Computed values

K2AgSb [Cmcm] by r2SCAN+rVV10 -> heat capacity at constant volume (50 K) 57.2 J/(mol K), heat capacity at constant volume (100 K) 84.0 J/(mol K), heat capacity at constant volume (200 K) 95.2 J/(mol K), heat capacity at constant volume (298 K) 97.6 J/(mol K), heat capacity at constant volume (600 K) 99.2 J/(mol K), heat capacity at constant volume (1000 K) 99.6 J/(mol K)
GdNiAl4Ge2 [R-3m] by r2SCAN meta-GGA -> E_above_hull 0.0 meV atom⁻¹, E_coh per atom 4.40 eV/atom, total density of states (TDOS) at EF 0.17 per eV per atom, bare electronic specific heat coefficient γ 3.20 mJ/(mol K²), calculated density 5.24 g/cc